Calculated properties

compound & method & remark & result & observed \\
\hline
GeO2 on Ge(001) & r2SCAN with HSE06 band edges & a learned potential made the glass; this method missed its lab check & hole barrier 3.05 eV; photoemission threshold 1.74 eV & the interface of Ge with GeO2: valence band offset 3.8 eV (Ge's edge is the higher) \\
Sb3Ti on a-HfO2 & r2SCAN with HSE06 band edges & a learned potential made the glass; doubtful & hole barrier 3.60 eV & - \\